DFT results

r2SCAN meta-GGA run on ZnCu5BaP2 (P4/mmm) finished: Ba 5p orbital occupancy per atom = 6.0, barium 5p band centre (filled states only, Fermi level at zero) = -13.88 eV, Cu 3d orbital occupancy per atom = 9.8, copper 3d band centre (filled states only, Fermi level at zero) = -3.40 eV, Zn 3d orbital occupancy per atom = 10, zinc 3d band centre (filled states only, Fermi level at zero) = -7.68 eV
r2SCAN+rVV10 run on orthorhombic MgGeN2, (210) surface plane (remark: may be polar) finished: surface formation energy = 2.23 J m-2
r2SCAN meta-GGA run on HfZrTiRh (Imm2) finished: incompressibility = 133 GPa
r2SCAN meta-GGA run on PbSnP2O8 (P21/c) finished: n-type DOS effective mass = 3.0 m₀, effective density of states in the conduction band at 300 K = 1.3e+20 per cm³, gap to the next-higher conduction band = 0.00 eV, effective mass of a hole (m*h) = 4.2 m₀, DOS effective mass m*_DOS (holes) = 7.3 m₀, Nv at 300 K = 4.9e+20 per cm³
r2SCAN with spin–orbit coupling run on BaGe2P2 (P42mc) (remark: The undoped crystal's own electrons and holes change the coefficient by 10 μV/K or more up to 10¹⁸ per cm³ at 900 K, and the second set's often at heavier doping and lower temperature too. Those values hang on the gap, and on giving electrons and holes the same relaxation time. r2SCAN usually makes a gap too narrow. HSE06 gives these bands a gap of 1.25 eV) finished: undoped conductivity σ along lattice vector a divided by scattering time τ at 600 K = 0.0011 ×10¹⁸ per Ω m s, undoped conductivity σ along lattice vector a divided by scattering time τ at 900 K = 0.035 ×10¹⁸ per Ω m s, intrinsic c-axis conductivity per unit relaxation time (σc/τ) at T = 600 K = 0.00080 ×10¹⁸ per Ω m s, intrinsic c-axis conductivity per unit relaxation time (σc/τ) at T = 900 K = 0.023 ×10¹⁸ per Ω m s
r2SCAN meta-GGA run on SnMgY2N (P4/mmm), Mössbauer hyperfine parameters of 119Sn finished: Sn isomer shift δ (vs. CaSnO3 or SnO2) = 1.69 mm/s, quadrupole splitting (QS) at the Sn site = 0.84 mm/s, electric field gradient (EFG) Vzz at tin nuclei = -10.1 ×10²¹ V/m², quadrupole asymmetry parameter for tin = 0.00
r2SCAN with spin–orbit coupling run on CdAg2SiTeSe3 (Cm), holes (remark: The undoped crystal's own electrons and holes change the coefficient by 10 μV/K or more up to 10¹⁸ per cm³ at 600 K and up to 10¹⁹ at 900 K, and the second set's often at heavier doping and lower temperature too. Those values, of which some even have their sign reversed, hang on the gap, and on giving electrons and holes the same relaxation time. r2SCAN usually makes a gap too narrow. HSE06 gives these bands a gap of 1.20 eV) finished: max. power factor/τ (T = 300 K) = 19 ×10¹⁰ W/(m K² s), max. power factor/τ (T = 600 K) = 33 ×10¹⁰ W/(m K² s), max. power factor/τ (T = 900 K) = 44 ×10¹⁰ W/(m K² s)
r2SCAN with spin–orbit coupling run on HfZrO4 (I41/a), electrons finished: maximum power factor divided by relaxation time at 300 K with a Seebeck coefficient magnitude of at least 100 μV/K = 5.1 ×10¹⁰ W/(m K² s)